First-principles data

According to WC, intermetallic NbPt<sub>2</sub> [Immm, orthorhombic] has a density of states within about 0.2 eV of the Fermi level of 0.548 states/eV per atom and a mean Fermi velocity of 6.129 10⁵ m/s.

According to GGA-PBEsol, Ba4SSe3 [Cmmm] (+1.2% biaxial strain in the (100) plane) has a volume of 34.8 Å³/atom.

At the r²SCAN level, the magnesium silver tin selenide MgAg<sub>2</sub>SnSe<sub>4</sub> [I-42m, tetragonal] (remark: without LO-TO splitting) shows a top optical phonon of 280 cm-1.

According to r²SCAN shifted to the HSE06 gap, Sr2AlTiS5 [Cmc21] has a refractive index at long wavelengths of 2.21, an electronic permittivity of 4.89, a refractive index at 589 nm of 2.31, a birefringence at long wavelengths of 0.100, a birefringence at 589 nm of 0.170 and an onset of direct absorption at 1 per μm of 2.47 eV.

According to r²SCAN, the calcium iron germanide CaFe<sub>6</sub>Ge<sub>6</sub> [P6/mmm, hexagonal] has a states at the Fermi level of 0.26 per eV per atom.

At the r²SCAN, with independent particles level, Sr4CaSi3 [I4/mcm] shows a film's extinction coefficient k at 365 nm of 2.27 and a film's refractive index n at 365 nm of 1.91.

According to GGA-PBEsol, CsCaCO<sub>3</sub>F [P-6m2, hexagonal] (keeping the CsPbCO<sub>3</sub>F lattice) has a lowest optical phonon at the zone centre (negative if imaginary) of -148.8 cm⁻¹, a mean electronic relative permittivity of 2.563, a long-wavelength refractive index (mean over directions) of 1.601 and a birefringence (extraordinary less ordinary index) of -0.119.

At the r²SCAN with HSE06 band edges level, potassium incorporated on the barium sublattice in Ba<sub>3</sub>(BO<sub>3</sub>)P [P6<sub>3</sub>/mmc, hexagonal] (4f (1/3, 2/3, z) with z = 0.6) (remark: further charges may be stable) shows a unpaired electrons (charge 0) of 1 and a unpaired electrons (charge -1) of 0.00.

At the r²SCAN and HSE06 level, the silver bismuth copper fluoride AgBiCu<sub>2</sub>F<sub>8</sub> [I422, tetragonal] (remark: signs depend on the cell's orientation) shows a piezoelectric stress coefficient (e14) of -0.50 C/m².

At the r²SCAN+rVV10 shifted to the HSE06 gap level, C10H10N4O8U [P-1] shows a refractive index at long wavelengths of 1.73, an electronic permittivity of 3.00, a refractive index at 589 nm of 1.77, a birefringence at long wavelengths of 0.255, a birefringence at 589 nm of 0.283 and a Abbe number of 30.

At the r²SCAN level, intermetallic VRuIr<sub>6</sub> [P4<sub>3</sub>32, cubic] shows a bulk modulus of 354 GPa.

According to r²SCAN, orthorhombic Pt<sub>3</sub>Si has a density of 17.17 g/cm³, an energy above competing phases of 72 meV/atom, a cohesive energy of 5.96 eV/atom and a states at Fermi level of 0.23 per eV per atom. Measurements on it find a density of 17.19 g/cm³ (β, CFe3 type).

According to GGA-PBEsol, intermetallic TiIrCoAl [F-43m, cubic] (keeping the HfIrCoAl lattice) has a lowest optical phonon at the zone centre (negative if imaginary) of 150.4 cm⁻¹.

According to r²SCAN, the barium magnesium manganese sulfide BaMgMnS<sub>3</sub> [Cmcm, orthorhombic] has a nearest neighbours (Mn–S) of 2.35 Å, a nearest neighbours (Mg–S) of 2.62 Å and a nearest neighbours (Ba–S) of 3.21 Å.

According to r²SCAN, Mo<sub>2</sub>AsS<sub>2</sub> [P2<sub>1</sub>/m, monoclinic] has a states at the Fermi level per eV per atom of its element (Mo 4d) of 0.55, a states at the Fermi level per eV per atom of its element (As 4s) of 0.007, a states at the Fermi level per eV per atom of its element (As 4p) of 0.22 and a states at the Fermi level per eV per atom of its element (S 3p) of 0.10.

According to r²SCAN, intermetallic Hf<sub>2</sub>ZrCo [Cmcm, orthorhombic] has a largest spin moment within a sphere of 0.84 μB.